First-principles data

Q: What does r2SCAN with HSE06 band edges give for B at an interstitial site in 3C-silicon carbide [F4̄3m, no. 216] (remark: further charges may be stable)?
A: The N_unpaired (q = +3) is 0.00, the N_unpaired (q = +2) is 1 and the N_unpaired (q = +1) is 0.00.

Q: What does r2SCAN with HSE06 band edges give for Ru on Mg's site in LiMg2RuH7 [P63/mmc] (remark: further charges may be stable)?
A: The N_unpaired (q = -3) is 1 and the N_unpaired (q = -4) is 0.00.

Task: estimate the r2SCAN+rVV10 with HSE06 band edges result for interstitial Cd in cadmium sulphide [P6₃mc, no. 186] (remark: further charges may be stable).
Answer: N_unpaired (q = +2) 0.00, N_unpaired (q = +1) 1 and N_unpaired (q = 0) 0.00

Q: What does r2SCAN with HSE06 band edges give for a Zn monovacancy in KZn₂(BO₃)Cl₂ [R32, no. 155] (remark: further charges may be stable)?
A: The N_unpaired (q = 0) is 0.00, the N_unpaired (q = -1) is 1 and the N_unpaired (q = -2) is 0.00.

Q: What does r2SCAN with HSE06 band edges give for Ba on the K site in potassium uranate [I4/mmm, no. 139] (remark: further charges may be stable)?
A: The N_unpaired (q = +1) is 0.00 and the N_unpaired (q = 0) is 1.

Task: estimate the r2SCAN with HSE06 band edges result for Cl on the O site in Mg₃Nb₂O₈ [Cmce, no. 64] (8f site at (0, 0.0, 0.24)) (remark: further charges may be stable).
Answer: N_unpaired (q = +1) 0.00 and N_unpaired (q = 0) 1

Q: What does r2SCAN with HSE06 band edges give for Sc on the Mg site in perovskite potassium magnesium trifluoride [Pm3̄m, no. 221]?
A: The N_unpaired (q = +1) is 0.00 and the N_unpaired (q = 0) is 1.

Q: What does r2SCAN with HSE06 band edges give for Mo vacancy in La6MoO12 [R-3]?
A: The N_unpaired (q = +4) is 0.00, the N_unpaired (q = +2) is 2, the N_unpaired (q = +1) is 1, the N_unpaired (q = 0) is 2, the N_unpaired (q = -2) is 0.00 and the N_unpaired (q = -3) is 1.